With r2SCAN, we obtain for BaTm2O4 (Pnma) an elastic constant C11 of 215 GPa, an elastic constant C12 of 74.4 GPa, an elastic constant C13 of 89.5 GPa, an elastic constant C22 of 284 GPa, an elastic constant C23 of 91.2 GPa and an elastic constant C33 of 222 GPa.

With r²SCAN+rVV10, we obtain for KTa2Cl11 (P-1) a K-site Vzz of -0.55 ×10²¹ V/m², a potassium electric field gradient (EFG) asymmetry parameter of 0.54, a magnitude of CQ(K) of 0.808 MHz and a highest ν_NQR(K) of 0.423 MHz.

With HSE06, we obtain for V5Pt4Pd (P4/mmm) a mean density of states in a window of roughly ±0.4 eV centred on EF of 0.437 states/eV per atom.

Calculations on Ti4CuZn (P4/mmm) with r2SCAN yield a lightness in the CIE L*a*b* color space of 81, a CIE a* of -2, a CIELAB b* of 4 and a chroma C* of 4.

Calculations on KSr2Ni2O6 (C2/c) with r²SCANh yield a maximum atomic magnetic moment μ_max of 1.99 Bohr magnetons, a net magnetization of 0.00 T and a lowest energy among non-FM spin configurations, referenced to FM of -6 meV per magnetic atom.

Calculations on Ti2GeN (P63/mmc) with r2SCAN yield a relative width of the superconducting gap distribution on the Fermi surface in r2SCAN, with any spin-orbit coupling correction of 81 %, a defect-free London length λL calculated with r2SCAN, including the spin-orbit correction if any of 46 nm, a clean-limit coherence length (r2SCAN, with any SOC correction) of 382 nm, a r2SCAN λ⟨ω²⟩ with spin-orbit correction where applied of 629 meV² and a logarithmic average phonon frequency ω_log in r2SCAN, including any spin-orbit correction of 27.6 meV.

Calculations on Ba2NiO4 (I4/mmm) with r²SCAN+U yield a worst-axis ρ0λ of 37.3 ×10⁻¹⁶ Ω m² and a degree of transport spin polarisation of 100 %.

Calculations on SrZn2GaSi (Imm2) with r2SCAN yield an imaginary part of the interband dielectric function at 3 eV of 20 and an imaginary part of the interband dielectric function at 5 eV of 6.2.

With r²SCAN+rVV10, we obtain for La3AsSe6 (Cmc21) an As-site Vzz of -8.02 ×10²¹ V/m², an arsenic electric field gradient (EFG) asymmetry parameter of 0.51, a magnitude of CQ(As) of 60.3 MHz and a highest ν_NQR(As) of 31.5 MHz.

Calculations on α-La3Al11 with r2SCAN (remark: metallic, and in good metals electrons carry most of the heat) yield a B/G ratio of 1.41, a longitudinal wave velocity of 5.96 km/s, a shear sound velocity of 3.59 km/s, a mean sound speed of 3.97 km/s, a Debye temperature θD of 429 K and a theoretical minimum κL of 0.96 W/m·K.

Calculations on SrRh3Cu2 (P6/mmm) with r2SCAN yield a Sr-site Vzz of 1.84 ×10²¹ V/m², a strontium electric field gradient (EFG) asymmetry parameter of 0.00, a magnitude of CQ(Sr) of 13.6 MHz, a highest ν_NQR(Sr) of 2.26 MHz, a Rh-site Vzz of 1.96 ×10²¹ V/m² and a rhodium electric field gradient (EFG) asymmetry parameter of 0.84.

With LAK, we obtain for FrKAgAuTe2 (P3m1) (remark: doubtful: it includes the strain energy of another functional's geometry) a formation energy per atom of -0.76 eV/atom.

Calculations on Co2ZnSn4 (R-3m) with PET-OMat-S (machine-learned potential) (remark: without LO-TO splitting) yield an ω_max(Γ) of 210 cm-1.

Calculations on Li2Bi2Nb2O9 (P-3c1) with HSEsol yield a calculated band gap of 4.02 eV.

With r²SCAN+U, we obtain for MnHfO3 (R-3) (T = 300 K) a 100 × F_cubic/F_harmonic at classical thermal displacements of 15, a percentage contribution of four-phonon processes to the scattering of heat-carrying phonons of 8 and a wave-like tunneling share of κL in percent of 5.

Calculations on C8H20Cl4MoO2 (P21/c) with r²SCAN+rVV10 yield an average atomic basin volume of molybdenum from Bader analysis of 11.7 Å³, an average atomic basin volume of hydrogen from Bader analysis of 6.2 Å³, an average atomic basin volume of carbon from Bader analysis of 8.8 Å³, an average atomic basin volume of oxygen from Bader analysis of 10.6 Å³ and an average atomic basin volume of chlorine from Bader analysis of 30.7 Å³.

With vdW-DF3-opt2, we obtain for BaCu2SiSe2Te2 (C2) a formation energy per atom of -0.58 eV/atom.

Calculations on InSeCl7 (P1) with MACE-MPA-0+D3(BJ) (machine-learned potential) yield an average volume per atom of 30.2 A^3/atom.

Calculations on a neutral titanium vacancy defect (next to 6 N) in Ti3TaC2N2 (R-3m) (32-atom simulation cell, with respect to the elemental phases) with HSE06 (remark: doubtful: it includes the strain energy of another functional's geometry) yield a formation energy E_f of 3.75 eV.

With r2SCAN, we obtain for CrFeNi6 (P4/mmm) a Fe–Ni nearest-neighbor distance of 2.47 Å, a minimum Ni–Ni interatomic distance of 2.47 Å and a Cr–Ni nearest-neighbor distance of 2.50 Å.

Calculations on SrCaAl2Si2O8F2 (C2) (-1.5% equibiaxial strain in (010)) with PBE0 yield a calculated direct band gap of 8.043 eV.

Calculations on BeZnSeTe (Pmm2) (-1% equibiaxial strain in (010)) with r²SCAN+D3(BJ) yield an average volume per atom of 21.8 A^3/atom.

With r2SCAN, we obtain for Ga6Al7 (C2/m) a worst-axis ρ0λ of 8.65 ×10⁻¹⁶ Ω m².

Calculations on C15H11ClO2 (P21) with r²SCAN+rVV10 yield a Cl-site Vzz of 34.7 ×10²¹ V/m², a chlorine electric field gradient (EFG) asymmetry parameter of 0.12, a magnitude of CQ(Cl) of 68.5 MHz and a highest ν_NQR(Cl) of 34.3 MHz.